| Formula | Space group | Method | Result |
|---|---|---|---|
| MgAgSn | I4/mmm | DFT (PBEsol) | cell volume (Z = 4) 254.7 Å³ |
| Ir$_4$Cu | I4/m, #87 | MACE-MPA-0 (machine-learned potential) | cell volume 139.4 Å³; number of formula units Z 2 |
| YTe3 | Cmcm | r²SCANh | cell volume (Z = 4) 489.8 Å³; volume per atom 30.61 Å³ |
| Cd$_3$Zn$_3$SSe$_5$ | Cm, #8 | DFT (PBEsol) | cell volume (24 atoms) 588.5 Å³ |
| rhombohedral Sb | R-3m | PET-OMat-S (machine-learned potential) | cell volume (hexagonal axes, 6 atoms) 192.3 Å³; volume per atom 32.04 Å³ |
| W$_2$Ti | Fmmm, #69 | DFT (PBE) | cell volume (12 atoms) 194.1 Å³; volume per atom 16.18 Å³ |
| VTiNbS$_6$ | R3, #146 | rev-vdW-DF2 | cell volume (hexagonal axes, 27 atoms) 491.8 Å³ |
| Mg$_2$InO$_4$ | Fd$\bar{3}$m, #227 | DFT (r2SCAN) | cell volume 654.6 Å³; number of atoms in the cell 56 |
| YbCl$_2$ | Pbca, #61 | PBE+D3 | cell volume 587.8 Å³; number of formula units Z 8; volume per atom 24.49 Å³ |
| WRh$_2$ | P2$_1$/m, #11 | DFT (PBEsol) | cell volume (Z = 2) 84.47 Å³ |
| K2GaBSe4 | Ama2 | PET-MAD-S 1.6 (machine-learned potential) | cell volume (Z = 4) 895.9 Å³; volume per atom 28.00 Å³ |
| KCdSn | P6$_3$/mmc, #194 | DFT (LDA) | cell volume (Z = 2) 159.5 Å³; volume per atom 26.59 Å³ |
| Pt$_2$Si$_3$ | P$\bar{3}$m1, #164 | SevenNet-0 (machine-learned potential) | cell volume (Z = 1) 80.07 Å³; volume per atom 16.01 Å³ |
| MoSeTe | P$\bar{3}$m1, #164 | PBE+rVV10L | cell volume (Z = 2) 138.7 Å³ |
| CdZn4SeTe4 | Imm2 | DFT (r2SCAN) | cell volume (20 atoms) 571.2 Å³; volume per atom 28.56 Å³ |
| Ni$_2$InGaO$_5$ | Pbam, #55 | r²SCAN+U | cell volume (Z = 4) 362.5 Å³; volume per atom 10.07 Å³ |
| ordered Mg$_{0.5}$Zn$_{0.5}$O | P3m1, #156 | DFT (PBEsol) | cell volume (4 atoms) 47.32 Å³ |
| MnCoAl2 | P4/mmm | DFT (r2SCAN) | cell volume 50.00 Å³; number of formula units Z 1 |
| Co$_3$Mn$_2$Al$_2$Ni | P$\bar{4}$m2, #115 | WC | cell volume 91.31 Å³; number of formula units Z 1; volume per atom 11.41 Å³ |
| Cs2MgI4 | Fd-3m | DFT (r2SCAN) | cell volume (Z = 8) 3036 Å³ |
| hexagonal perovskite RbNiCl$_3$ | - | PET-OMat-S+D3(BJ) (machine-learned potential) | cell volume 240.7 Å³; number of formula units Z 2; volume per atom 24.07 Å³ |
| Y$_2$Sc$_2$BiTe$_3$ | Cmmm, #65 | hybrid DFT (HSE06) | cell volume (Z = 2) 442.7 Å³ |
| CoNi$_2$ | C2/c, #15 | DFT (r2SCAN) | cell volume (Z = 4) 126.9 Å³ |
| BaNd2O4 | Pnma | DFT (r2SCAN) | cell volume 481.6 Å³; number of formula units Z 4 |